crystal	symmetry	functional	remark	result
tetragonal SrPbRu₂O₆	I4̄2m	DFT-r2SCAN	another spin order may be lower	total magnetic moment 3.98 μB/formula unit
tetragonal OsGa₂	I4/mmm	DFT-r2SCAN	-	net magnetic moment 0.00 μB per formula unit
SrB2O3F2	P31m	rev-vdW-DF2	-	net magnetic moment 0.00 μB/formula unit
orthorhombic VRuIr₂O₈	Immm	PBEsol+SOC	another spin order may be lower	total magnetic moment 0.67 μB per formula unit